First-principles data

- Ca2NbO3N (space group Cmc21), at 300 K: r2SCAN cubic anharmonic force as a percentage of the harmonic force at classical thermal displacements 14, percentage share of four-phonon interactions in the scattering of heat-conducting phonons 4, coherence contribution to lattice thermal conductivity in percent 5
- Mg3NiGa3 (space group C2/m): r2SCAN principal component of the electric field gradient at the nickel site -1.37 ×10²¹ V/m², EFG asymmetry parameter η at the Ni site 0.08, absolute value of eQV_zz/h at the nickel nucleus 5.35 MHz, highest-frequency Ni NQR line 2.68 MHz
- SrHI₃O₉ (space group P2₁/c): BEEF-vdW cell parameter a 7.336 Å, cell length b 16.672 Å, lattice parameter c 7.594 Å, unit-cell angle β 92.48 degrees
- potassium zinc fluoride K₂Zn₃F₈ (space group C2/m): r2SCAN shifted to the HSE06 gap refractive index at 589 nm in a direction 9° from the a axis 1.42, n(589 nm) nearly ⊥ ab 1.43, refractive index along the b axis at 589 nm 1.43
- NbAs(001)/YAg(110) stack: r2SCAN+rVV10 shortest nearest-neighbour distance across the interface 2.79 Å
- EuMnOS (space group P6₃mc): r2SCAN electron effective mass for density of states calculations 1.8 mₑ, effective density of states at the conduction band edge at room temperature 6.2e+19 per cm³, energy offset of the next same-spin conduction band 0.00 eV, effective mass of holes 45 mₑ, hole density-of-states effective mass 30 mₑ, effective density of states in the valence band at room temperature 4.2e+21 per cm³
- melt-quenched amorphous 95HfO2-5GeO2 (mol%): r2SCAN+rVV10 (remark: a learned potential made the glass) constant-volume specific heat (harmonic approximation, 100 K) 0.116 kJ/(kg K), constant-volume specific heat (harmonic approximation, 150 K) 0.172 kJ/(kg K), constant-volume specific heat (harmonic approximation, 200 K) 0.217 kJ/(kg K), constant-volume specific heat (harmonic approximation, 250 K) 0.250 kJ/(kg K), constant-volume specific heat (harmonic approximation, 300 K) 0.275 kJ/(kg K), constant-volume specific heat (harmonic approximation, 400 K) 0.307 kJ/(kg K)
- Zn₅I₂O₁₂ (zinc orthoperiodate) (space group Pn3̄): r2SCAN atomic volume 11.2 Å3/atom
- RbAlBP₂O₈(OH) (space group P2₁/c): r2SCAN theoretical min. direct gap 6.08 eV
- indium hafnium fluoride In₂HfF₆ (space group P3̄m1): r2SCAN+rVV10 principal component of the electric field gradient at the indium site -4.14 ×10²¹ V/m², EFG asymmetry parameter η at the In site 0.00, absolute value of eQV_zz/h at the indium nucleus 77.3 MHz, highest-frequency In NQR line 12.9 MHz, principal component of the electric field gradient at the hafnium site 3.39 ×10²¹ V/m², EFG asymmetry parameter η at the Hf site 0.00
- CsSb₂F₇ (space group C2/c): r2SCAN net magnetization 0.00 μ_B/atom
- lead cerium bromide PbCeBr₆ (space group R3̄): r2SCAN+rVV10 theoretical min. direct gap 1.07 eV, theoretical energy gap including spin-orbit interaction 0.97 eV
- lanthanum arsenide La₄As₃ (space group I4̄3d): r2SCAN+rVV10 position of the reflectivity dip 550 nm, reflectance at the dip 27 %
- CsGaPo2 (space group C2/c): r2SCAN+rVV10 crystallographic density D_x 6.15 g cm⁻³, cohesion energy 2.86 eV/atom
- Zn9GeF20 (space group C2/m): derived from HSE06, and from the study of self-trapping (r2SCAN, with the carrier's self-interaction removed), with any spin-orbit correction theoretical conduction band minimum relative to the small hole polaron level, with any spin-orbit correction to E_g 1.35 eV
- Ca₄PSe₂Br (space group P2/m): r2SCAN+rVV10 ΔH_f -2.04 eV/atom